PbFCl-type BaHCl by DFT-HSE06 -> optical dielectric constant 3.34, n 1.83, birefringence δ 0.014, electronic zero-frequency reflectivity R(0) 0.085, electronic polarizability volume 7.32 Å³ per formula unit
MnTiTaO6 in No. 102 by r2SCAN+U and HSE06 (remark: has imaginary modes) -> optical dielectric constant 5.48, n 2.34, birefringence δ 0.287, electronic zero-frequency reflectivity R(0) 0.161, electronic polarizability volume 14.1 Å³ per formula unit, maximum polar-mode LO frequency ω_LO 791 cm⁻¹
Gd2V2O7 in No. 2 by DFT-HSE06 -> optical dielectric constant 4.28, n 2.07, birefringence δ 0.098, electronic zero-frequency reflectivity R(0) 0.121, electronic polarizability volume 17.8 Å³ per formula unit
KEuPS4 in No. 62 by DFT-HSE06 -> optical dielectric constant 4.00, n 2.00, birefringence δ 0.152, electronic zero-frequency reflectivity R(0) 0.111, electronic polarizability volume 21.0 Å³ per formula unit
BaSrY4O8 in No. 26 by DFT-r2SCAN -> optical dielectric constant 3.93, ionic permittivity 15.0, n 1.98, birefringence δ 0.038, electronic zero-frequency reflectivity R(0) 0.108, electronic polarizability volume 25.0 Å³ per formula unit
AgZn2AlSe4 in No. 121 by DFT-HSE06 -> optical dielectric constant 5.98, n 2.45, birefringence δ 0.019, electronic zero-frequency reflectivity R(0) 0.176, electronic polarizability volume 28.2 Å³ per formula unit
Ca[B(OH)4]2 in No. 2 by r2SCAN and r2SCAN+rVV10 -> optical dielectric constant 2.56, ionic permittivity 3.85, n 1.60, birefringence δ 0.031, electronic zero-frequency reflectivity R(0) 0.053, electronic polarizability volume 11.5 Å³ per formula unit; vs experimental value: refractive index = 1.572 (frolovite, at 589 nm)
NH4FeBr3 in No. 1 by DFT-HSE06 -> optical dielectric constant 3.30, n 1.82, birefringence δ 0.074, electronic zero-frequency reflectivity R(0) 0.084, electronic polarizability volume 15.3 Å³ per formula unit
elpasolite Cs2NaYF6 in Fm-3m by DFT-HSE06 -> optical dielectric constant 2.17, n 1.47, birefringence δ 0.000, electronic zero-frequency reflectivity R(0) 0.037, electronic polarizability volume 12.3 Å³ per formula unit
Li3LaAs2 in P-3m1 by DFT-HSE06 -> optical dielectric constant 10.6, n 3.25, birefringence δ 0.007, electronic zero-frequency reflectivity R(0) 0.281, electronic polarizability volume 21.0 Å³ per formula unit
MgBe2S3 in No. 9 by DFT-r2SCAN -> optical dielectric constant 4.55, ionic permittivity 2.79, n 2.13, birefringence δ 0.006, electronic zero-frequency reflectivity R(0) 0.131, electronic polarizability volume 13.1 Å³ per formula unit
Sr2YCu2CoO7 in No. 46 by r2SCAN+U and HSE06 -> optical dielectric constant 4.50, ionic permittivity 10.6, n 2.12, birefringence δ 0.042, electronic zero-frequency reflectivity R(0) 0.129, electronic polarizability volume 21.5 Å³ per formula unit